Calculated properties

When TbNi4Au (F-43m) is calculated with DFT (r2SCAN), the stiffness coefficient c11 is 245 GPa, the stiffness coefficient c12 is 119 GPa and the stiffness coefficient c44 is 76.1 GPa. We ran r2SCAN+rVV10 on potassium tetrachloroborate (KBCl4) (P2_1/m) and found that its stiffness coefficient c46 is -0.1 GPa. We ran DFT (r2SCAN) on NiAu2Sn4 (C2/m) and found that its stiffness coefficient c46 is 23.9 GPa. When Bi2MgSnO6 (R3) is calculated with DFT (r2SCAN), the stiffness coefficient c11 is 195 GPa, the stiffness coefficient c12 is 101 GPa, the stiffness coefficient c13 is 34.4 GPa, the stiffness coefficient c33 is 140 GPa, the stiffness coefficient c44 is 41.2 GPa and the stiffness coefficient c14 is 20.9 GPa. We ran DFT (r2SCAN) on Tb2MgPd2 (P4/mbm) and found that its stiffness coefficient c11 is 104 GPa, its stiffness coefficient c12 is 66.5 GPa, its stiffness coefficient c13 is 70.8 GPa, its stiffness coefficient c33 is 111 GPa, its stiffness coefficient c44 is 35.7 GPa and its stiffness coefficient c66 is 34.3 GPa. We ran r2SCAN+rVV10 on C23H18Ag2N12 (P1) and found that its stiffness coefficient c44 is 3.4 GPa, its stiffness coefficient c55 is 5.6 GPa, its stiffness coefficient c66 is 5.9 GPa, its stiffness coefficient c14 is -0.7 GPa, its stiffness coefficient c15 is 3.6 GPa and its stiffness coefficient c16 is -0.6 GPa. We ran r2SCAN+rVV10 on K2AgP (Cmcm) and found that its stiffness coefficient c11 is 55.0 GPa, its stiffness coefficient c12 is 12.0 GPa, its stiffness coefficient c13 is 8.3 GPa, its stiffness coefficient c22 is 54.3 GPa, its stiffness coefficient c23 is 25.3 GPa and its stiffness coefficient c33 is 48.0 GPa. When Sc3Ru2Si4 (C2/m) is calculated with DFT (r2SCAN), the stiffness coefficient c11 is 199 GPa, the stiffness coefficient c12 is 111 GPa, the stiffness coefficient c13 is 71.6 GPa, the stiffness coefficient c22 is 232 GPa, the stiffness coefficient c23 is 88.4 GPa and the stiffness coefficient c33 is 266 GPa.